{"compound": "barium aluminum niobate", "space_group": "Fm-3m", "method": "M06-SX", "computed band-gap energy [eV]": 5.07}
{"compound": "Li4Sm3Ge4", "space_group": "Immm", "method": "r²SCAN", "position of the reflectivity dip [nm]": 740, "R at the reflectance dip [%]": 42}
{"compound": "KNaTiGeO5", "space_group": "P1", "method": "r²SCAN", "self-trapped electron level depth [eV]": 2.43, "stabilization energy due to electron self-trapping [eV]": 1.10, "self-trapping energy EST of an electron polaron on a metal or metalloid atom [eV]": 1.10}
{"compound": "CsCdAs", "space_group": "P4/nmm", "method": "r2SCAN+rVV10", "cell volume per atom [Å³/atom]": 30.8}
{"compound": "Ba2PtCu", "space_group": "Amm2", "method": "r²SCAN", "lowest zone-centre optic mode frequency (negative when imaginary) [cm⁻¹]": 63.58}
{"compound": "HfO2", "space_group": "Pca21", "system": "Al on Hf's site next to Zr on Hf's site", "method": "PBE0", "E_bind for (Al_{Hf}-Zr_{Hf})^{0} from Al_{Hf}^{0} + Zr_{Hf}^{0} (positive means attraction) [eV]": 0.01, "E_bind for (Al_{Hf}-Zr_{Hf})^{-1} from Al_{Hf}^{-1} + Zr_{Hf}^{0} (positive means attraction) [eV]": 0.02}
{"compound": "RbTa(PO4)2", "space_group": "C2/m", "method": "r²SCAN", "NN P–O separation [Å]": 1.48, "NN Ta–O separation [Å]": 1.94, "NN Rb–O separation [Å]": 3.02}
{"compound": "In on a 4H-SiC (000-1) substrate", "method": "r²SCAN", "interfacial energy [J/m2]": 1.48}
{"compound": "ZrTi4Se8", "space_group": "R-3m", "method": "r²SCAN", "total magnetic moment per atom [μB per atom]": 0.09}
{"compound": "C4H5ON2I", "space_group": "P-1", "system": "conduction-band electrons", "method": "HSE06 with spin–orbit coupling", "thermopower S with 1e+18 carriers/cm³ at 600 K [μV K⁻¹]": -724, "thermopower S with 1e+19 carriers/cm³ at 600 K [μV K⁻¹]": -526, "thermopower S with 1e+20 carriers/cm³ at 600 K [μV K⁻¹]": -328, "thermopower S with 1e+21 carriers/cm³ at 600 K [μV K⁻¹]": -135}
{"compound": "Ba2SrBiN", "space_group": "P4/mmm", "method": "HSE06", "computed band-gap energy [eV]": 0.24}
{"compound": "Ce2NiSiI2", "space_group": "P3m1", "method": "r2SCAN+rVV10", "net moment μ_net of the free-standing layer [μB per formula unit]": 2, "monolayer thickness excluding van der Waals radii [Å]": 8.10, "relaxation strain of the exfoliated layer [%]": 0.0, "center-to-center distance between adjacent layers in the bulk [Å]": 11.50, "shortest interatomic distance between layers [Å]": 4.18}
{"compound": "BaCaTi2O6", "space_group": "Amm2", "method": "r²SCAN", "remark": "signs depend on the cell's orientation", "clamped-ion electro-optic coefficient r42 [pm/V]": -2.24, "clamped-ion electro-optic coefficient r51 [pm/V]": -2.32, "clamped-ion electro-optic coefficient r23 [pm/V]": -1.97, "clamped-ion electro-optic coefficient r13 [pm/V]": -2.02, "clamped-ion electro-optic coefficient r33 [pm/V]": 0.20}
{"compound": "MgIn on a SiGe (001) substrate", "method": "r²SCAN", "interfacial energy [J/m2]": 0.60}
{"compound": "YBiIrO6", "space_group": "P-31c", "method": "r²SCAN", "E above hull [meV per atom]": 85, "crystal binding energy relative to isolated atoms [eV/atom]": 5.10, "ρ_calc [g cm⁻³]": 7.78, "spin-orbit-corrected formation energy per atom [eV/atom]": -1.660}
{"compound": "ZnNiF6", "space_group": "R-3", "system": "temperature: 600 K", "method": "r2SCAN+U", "κph [W/(m K)]": 3.1, "lattice thermal conductivity without isotope scattering [W/(m K)]": 3.2, "lattice thermal conductivity at a crystallite size of 100 nm [W/(m K)]": 2.7, "lattice thermal diffusivity [mm²/s]": 0.89, "isochoric volumetric heat capacity [MJ/(m³ K)]": 3.52, "anharmonic phonon linewidth as a percentage of phonon frequency (weighted by heat capacity)": 5.8}